Compound & Space group & System & Theory & Remark & Result \\
\hline
monoclinic TlAlGeS3 & P21/m & vacant S site, site 2e at 0.64 0.25 0.4, in the growth that favours it most & r2SCAN with HSE06 band edges & further charges may be stable & energy of formation for net charge +2 with the electron chemical potential at the VBM 1.25 eV; energy of formation for net charge +1 with the electron chemical potential at the VBM 1.21 eV; energy of formation for net charge 0 with the electron chemical potential at the VBM 1.62 eV \\
chalcopyrite GaSb0.5As0.5 & - & antisite Sb on the As sublattice, in the growth that favours it most & r2SCAN+rVV10 with HSE06 band edges & - & energy of formation for net charge 0 with the electron chemical potential at the VBM 0.14 eV \\
Ba2ZnN2 & I4/mmm & interstitial H, in the growth that favours it most & r2SCAN with HSE06 band edges & - & energy of formation for net charge 0 with the electron chemical potential at the VBM 0.82 eV; energy of formation for net charge -1 with the electron chemical potential at the VBM 2.13 eV \\
Cu2CdGeTe4 & I-42m & Cu on Cd's site, in the growth that favours it most & r2SCAN+rVV10 with HSE06 band edges & - & energy of formation for net charge 0 with the electron chemical potential at the VBM 0.42 eV; energy of formation for net charge -1 with the electron chemical potential at the VBM 0.45 eV \\
tetragonal RbNaS & P4/nmm & antisite Na on the Rb sublattice, in the growth that favours it most & r2SCAN+rVV10 with HSE06 band edges & - & energy of formation for net charge +2 with the electron chemical potential at the VBM 0.76 eV; energy of formation for net charge +1 with the electron chemical potential at the VBM 0.11 eV; energy of formation for net charge 0 with the electron chemical potential at the VBM 0.47 eV \\
orthorhombic Ca3In2As4 & Pnnm & interstitial H, in the growth that favours it most & r2SCAN+rVV10 with HSE06 band edges & - & energy of formation for net charge +1 with the electron chemical potential at the VBM 1.16 eV; energy of formation for net charge -1 with the electron chemical potential at the VBM 2.32 eV \\
orthorhombic Pb3ZrTi2O9 & Pmm2 & N on the O site, site 1c at 0.5 0 0.65, in the growth that favours it most & r2SCAN with HSE06 band edges & - & energy of formation for net charge +3 with the electron chemical potential at the VBM 1.42 eV; energy of formation for net charge +2 with the electron chemical potential at the VBM 1.69 eV; energy of formation for net charge 0 with the electron chemical potential at the VBM 3.54 eV; energy of formation for net charge -1 with the electron chemical potential at the VBM 4.23 eV \\
Cu3AsS4 & Pmn21 & Cu on As's site, in the growth that favours it most & r2SCAN with HSE06 band edges & further charges may be stable & energy of formation for net charge -2 with the electron chemical potential at the VBM 1.89 eV \\
orthorhombic YAgSe2 & P212121 & vacant Ag site, in the growth that favours it most & r2SCAN with HSE06 band edges & - & energy of formation for net charge 0 with the electron chemical potential at the VBM 0.70 eV; energy of formation for net charge -1 with the electron chemical potential at the VBM 0.73 eV \\
monoclinic Rb3Sb2Br9 & P21/c & vacant Br site, site 4e at 0.18 0.7 0.61, in equilibrium with the phases into which the crystal would decompose & r2SCAN+rVV10 with HSE06 band edges & - & energy of formation for net charge +1 with the electron chemical potential at the VBM -0.21 eV; energy of formation for net charge 0 with the electron chemical potential at the VBM 1.16 eV; energy of formation for net charge -1 with the electron chemical potential at the VBM 3.20 eV \\
monoclinic Sb2S3 & C2/m & vacant Sb site, site 4i at 0.13 0 0.49, in the growth that favours it most & r2SCAN+rVV10 with HSE06 band edges & - & energy of formation for net charge +1 with the electron chemical potential at the VBM 0.38 eV; energy of formation for net charge -1 with the electron chemical potential at the VBM 2.11 eV; energy of formation for net charge -3 with the electron chemical potential at the VBM 3.29 eV \\
monoclinic Ag2CdGeTe3Se & Cm & vacant Cd site, in the growth that favours it most & r2SCAN+rVV10 with HSE06 band edges & - & energy of formation for net charge +2 with the electron chemical potential at the VBM 2.10 eV; energy of formation for net charge 0 with the electron chemical potential at the VBM 1.30 eV; energy of formation for net charge -1 with the electron chemical potential at the VBM 1.43 eV; energy of formation for net charge -2 with the electron chemical potential at the VBM 1.60 eV \\
cubic ZnSc2O4 & Fd-3m & Co on the Zn site, in the growth that favours it most & r2SCAN with HSE06 band edges & further charges may be stable & energy of formation for net charge +3 with the electron chemical potential at the VBM -1.79 eV; energy of formation for net charge +2 with the electron chemical potential at the VBM -2.56 eV; energy of formation for net charge +1 with the electron chemical potential at the VBM -1.57 eV; energy of formation for net charge -1 with the electron chemical potential at the VBM 4.99 eV \\
CaO2 & C2/c & F on O's site, in equilibrium with the phases into which the crystal would decompose & r2SCAN with HSE06 band edges & - & energy of formation for net charge +1 with the electron chemical potential at the VBM 0.60 eV; energy of formation for net charge 0 with the electron chemical potential at the VBM 0.86 eV; energy of formation for net charge -1 with the electron chemical potential at the VBM 2.80 eV \\
hexagonal CaCuAs & P63/mmc & Co on the Cu site, in the growth that favours it most & r2SCAN with HSE06 band edges & further charges may be stable & energy of formation for net charge +1 with the electron chemical potential at the VBM 1.19 eV; energy of formation for net charge 0 with the electron chemical potential at the VBM 0.53 eV; energy of formation for net charge -1 with the electron chemical potential at the VBM 0.89 eV; energy of formation for net charge -2 with the electron chemical potential at the VBM 1.58 eV \\
β-K2SO4-type Ba2SiO4 & - & O self-interstitial, in the growth that favours it most & r2SCAN with HSE06 band edges & further charges may be stable & energy of formation for net charge +1 with the electron chemical potential at the VBM 1.18 eV; energy of formation for net charge 0 with the electron chemical potential at the VBM 2.30 eV; energy of formation for net charge -1 with the electron chemical potential at the VBM 5.28 eV; energy of formation for net charge -2 with the electron chemical potential at the VBM 8.21 eV \\
tetragonal Sc2WO6 & P42/mnm & C on the O site, site 8j at 0.31 0.31 0.35, in the growth that favours it most & r2SCAN with HSE06 band edges & further charges may be stable & energy of formation for net charge +4 with the electron chemical potential at the VBM -5.25 eV; energy of formation for net charge +3 with the electron chemical potential at the VBM -2.90 eV; energy of formation for net charge +1 with the electron chemical potential at the VBM 2.71 eV; energy of formation for net charge 0 with the electron chemical potential at the VBM 5.23 eV; energy of formation for net charge -1 with the electron chemical potential at the VBM 7.84 eV \\
monoclinic PdSe2O5 & C2/c & C on the O site, site 8f at 0.13 0.23 0.51, in equilibrium with the phases into which the crystal would decompose & r2SCAN+rVV10 with HSE06 band edges & further charges may be stable & energy of formation for net charge 0 with the electron chemical potential at the VBM 4.30 eV; energy of formation for net charge -2 with the electron chemical potential at the VBM 10.73 eV \\
rhombohedral ZnAlAsS & R3m & Li on the Zn site, in the growth that favours it most & r2SCAN with HSE06 band edges & further charges may be stable & energy of formation for net charge 0 with the electron chemical potential at the VBM 1.06 eV; energy of formation for net charge -1 with the electron chemical potential at the VBM 1.41 eV \\
monoclinic Ag2PO3F & C2/c & Fe on the Ag site, site 4e at 0 0.03 0.25, in the growth that favours it most & r2SCAN with HSE06 band edges & further charges may be stable & energy of formation for net charge +1 with the electron chemical potential at the VBM 0.69 eV \\
kyawthuite (BiSbO4) & C2/c & Bi on Sb's site, in the growth that favours it most & r2SCAN with HSE06 band edges & further charges may be stable & energy of formation for net charge -1 with the electron chemical potential at the VBM 4.37 eV; energy of formation for net charge -2 with the electron chemical potential at the VBM 7.28 eV \\
monoclinic B4C & Cm & O on the C site, site 2a at 0.57 0 0.92, in the growth that favours it most & r2SCAN with HSE06 band edges & further charges may be stable & energy of formation for net charge +1 with the electron chemical potential at the VBM 2.54 eV; energy of formation for net charge 0 with the electron chemical potential at the VBM 2.70 eV; energy of formation for net charge -1 with the electron chemical potential at the VBM 6.65 eV; energy of formation for net charge -2 with the electron chemical potential at the VBM 10.54 eV \\
triclinic LiNbAs2O7 & P1 & interstitial H, in the growth that favours it most & r2SCAN with HSE06 band edges & - & energy of formation for net charge +1 with the electron chemical potential at the VBM -1.84 eV; energy of formation for net charge -1 with the electron chemical potential at the VBM 3.78 eV \\
orthorhombic Na2AuSb & Cmcm & vacant Au site, in the growth that favours it most & r2SCAN+rVV10 with HSE06 band edges & - & energy of formation for net charge 0 with the electron chemical potential at the VBM 1.26 eV; energy of formation for net charge -1 with the electron chemical potential at the VBM 1.43 eV \\
hexagonal MgNH & P6/m & Al on the Mg site, site 6k at 0.13 0.72 0.5, in equilibrium with the phases into which the crystal would decompose & r2SCAN with HSE06 band edges & - & energy of formation for net charge +1 with the electron chemical potential at the VBM -1.78 eV; energy of formation for net charge 0 with the electron chemical potential at the VBM 1.61 eV; energy of formation for net charge -1 with the electron chemical potential at the VBM 5.17 eV \\
MgZn7Se8 & F-43m & F on Se's site, site 16e at 0.13 0.13 0.13, in the growth that favours it most & r2SCAN with HSE06 band edges & - & energy of formation for net charge +1 with the electron chemical potential at the VBM 0.33 eV; energy of formation for net charge -1 with the electron chemical potential at the VBM 4.46 eV \\
ZrNiSn half-Heusler & - & vacant Zr site, in the growth that favours it most & r2SCAN with HSE06 band edges & further charges may be stable & energy of formation for net charge 0 with the electron chemical potential at the VBM 3.48 eV; energy of formation for net charge -1 with the electron chemical potential at the VBM 3.64 eV; energy of formation for net charge -2 with the electron chemical potential at the VBM 4.17 eV; energy of formation for net charge -3 with the electron chemical potential at the VBM 4.82 eV; energy of formation for net charge -4 with the electron chemical potential at the VBM 5.59 eV \\
chalcopyrite CuAlSe2 & I-42d & antisite Cu on the Al sublattice, in the growth that favours it most & r2SCAN with HSE06 band edges & further charges may be stable & energy of formation for net charge -2 with the electron chemical potential at the VBM 2.60 eV \\
orthorhombic LaYO3 & Pnma & O self-interstitial, in the growth that favours it most & r2SCAN with HSE06 band edges & further charges may be stable & energy of formation for net charge 0 with the electron chemical potential at the VBM 1.61 eV; energy of formation for net charge -1 with the electron chemical potential at the VBM 4.04 eV; energy of formation for net charge -2 with the electron chemical potential at the VBM 5.98 eV \\
tetragonal ordered Cd0.5Zn0.5Te & P-4m2 & antisite Cd on the Zn sublattice, in the growth that favours it most & r2SCAN+rVV10 with HSE06 band edges & - & energy of formation for net charge 0 with the electron chemical potential at the VBM -0.01 eV \\
orthorhombic MgSn2O5 & Cmcm & interstitial H, in the growth that favours it most & r2SCAN with HSE06 band edges & - & energy of formation for net charge +1 with the electron chemical potential at the VBM -2.32 eV; energy of formation for net charge 0 with the electron chemical potential at the VBM 1.23 eV \\
layered perovskite La2Ti2O7 & P21 & vacant O site, site 2a at 0.4 0.76 0.06, in the growth that favours it most & r2SCAN with HSE06 band edges & further charges may be stable & energy of formation for net charge +2 with the electron chemical potential at the VBM -5.96 eV; energy of formation for net charge +1 with the electron chemical potential at the VBM -2.14 eV; energy of formation for net charge 0 with the electron chemical potential at the VBM 1.89 eV \\